First-principles data

Y3GaS6 [Cmc21]; r2SCAN meta-GGA; strongest infrared line: 236 cm-1; strongest infrared line's intensity: 651 km/mol; total infrared intensity: 4729 km/mol; highest polar longitudinal frequency: 386 cm-1